DFT results

| Compound | Space group | Functional | Result |
|---|---|---|---|
| Ga4AlAs3Sb2 | R3m | HISS | cell volume (hexagonal axes) 743.2 Å³; number of formula units Z 3 |
| Ni6Cu2C | Fm-3m | revTPSS | cell volume 364.7 Å³; number of formula units Z 4 |
| YGaAl4N6 | Cm | PBE | cell volume 286.7 Å³; number of formula units Z 2 |
| Bi3TaO7 | C2221 | r²SCAN | cell volume (44 atoms) 655.2 Å³ |
| Ni2BeSi2 | P-3m1 | r²SCAN | cell volume (Z = 1) 56.00 Å³ |
| NaNi5As3 | Cmcm | r²SCAN | cell volume (36 atoms) 518.8 Å³; volume per atom 14.41 Å³ |
| ordered CdS0.5Se0.5 | P3m1 | PBEsol | cell volume (4 atoms) 105.9 Å³; volume per atom 26.48 Å³ |
| In5BAs4Sb2 | P3m1 | LDA | cell volume (12 atoms) 327.6 Å³ |
| InAl3As4 | Cm | SevenNet-l3i5+D3(BJ) (machine-learned potential) | cell volume 387.4 Å³; number of formula units Z 2 |
| Ni2CoAuSe8 | C2/m | PET-OMat-S (machine-learned potential) | cell volume (Z = 2) 463.7 Å³ |
| Nd4AlSe3 | I4/mmm | r2SCAN+rVV10 | cell volume (Z = 2) 434.9 Å³ |
| HfSe | P-6m2 | r²SCAN | cell volume 38.56 Å³; number of formula units Z 1; volume per atom 19.28 Å³ |
| Ta2NbGe6 | C222 | PET-OMAD-S (machine-learned potential) | cell volume 284.9 Å³; number of atoms in the cell 18 |
| rock-salt barium telluride | Fm-3m | PBEsol | cell volume 334.7 Å³; number of formula units Z 4 |
| ScAg4Sn | F-43m | PET-OMat-S (machine-learned potential) | cell volume (Z = 4) 483.7 Å³ |
| Ag3AuS2 | R32 | PBEsol | cell volume (hexagonal axes, 18 atoms) 408.8 Å³; volume per atom 22.71 Å³ |